Calculated properties

| Formula | Symmetry | Theory | Remark | Mixing energy relative to CaAu₂GeS₂Se₂ and CaAg₂GeS₂Se₂ in the C2 structure [meV per atom] |
|---|---|---|---|---|
| Ca2AgAu3Ge2S4Se4 | P2 | TM | doubtful: it includes the strain energy of another functional's geometry | 7.643 |